Simulation summary

We ran DFT-r2SCAN on LaCrO4(OH) in P21/c, No. 14 and found that its Cv (T = 50 K) is 31.2 J/(mol K), its Cv (T = 100 K) is 69.6 J/(mol K), its Cv (T = 200 K) is 114.4 J/(mol K), its Cv (T = 298 K) is 139.2 J/(mol K), its Cv (T = 600 K) is 172.8 J/(mol K) and its Cv (T = 1000 K) is 184.8 J/(mol K).
We ran r2SCAN+U on Ba2CaCuCr2F14 in C2/c and found that its Cv (T = 50 K) is 90 J/(mol K), its Cv (T = 100 K) is 214 J/(mol K), its Cv (T = 200 K) is 360 J/(mol K), its Cv (T = 298 K) is 422 J/(mol K), its Cv (T = 600 K) is 476 J/(mol K) and its Cv (T = 1000 K) is 490 J/(mol K).
We ran r2SCAN+U on ZnNiAl4O8 in R3m and found that its Cv (T = 50 K) is 14 J/(mol K), its Cv (T = 100 K) is 60 J/(mol K), its Cv (T = 200 K) is 167 J/(mol K), its Cv (T = 298 K) is 237 J/(mol K), its Cv (T = 600 K) is 314 J/(mol K) and its Cv (T = 1000 K) is 336 J/(mol K).
When Hf2TlC MAX phase is calculated with DFT-r2SCAN, the Cv (T = 50 K) is 32.4 J/(mol K), the Cv (T = 100 K) is 58.4 J/(mol K), the Cv (T = 200 K) is 76.8 J/(mol K), the Cv (T = 298 K) is 86.0 J/(mol K), the Cv (T = 600 K) is 95.6 J/(mol K) and the Cv (T = 1000 K) is 98.0 J/(mol K).